Computed values

[SCAN] Ir₂PdTi₃ (space group P4/mmm), neutral Pd(Ir) defect, 24-atom cell: density of states N(E) averaged over approximately EF ± 0.4 eV = 0.957 states/eV per atom
[r²SCAN+rVV10] Sn₅Te₆ (space group R3̄m): elongation of the equilibrium morphology = 1, Wulff shape flatness = 2.19, percentage area of the main crystallographic form in the equilibrium habit = 46 %, Wulff-averaged surface energy = 0.29 J m⁻², ΔEf (5 nm particle) = -0.183 eV atom⁻¹, particle sphericity from the Wulff construction = 0.81
[r2SCAN meta-GGA] BaAl(BO3)F2 (space group P-62c): mean net atomic charge of Ba from Bader analysis = 1.72 e, mean net atomic charge of Al from Bader analysis = 2.59 e, mean net atomic charge of B from Bader analysis = 2.42 e, mean net atomic charge of O from Bader analysis = -1.65 e, mean net atomic charge of F from Bader analysis = -0.89 e
[r2SCAN meta-GGA] Al₄Pd₂Zr₃ (space group C2/m): volume-normalized absorption cross section of a small nanosphere in water (400–700 nm) = 16 μm²/μm³, volume-normalized absorption cross section of a small nanosphere in water (700–1350 nm) = 5.7 μm²/μm³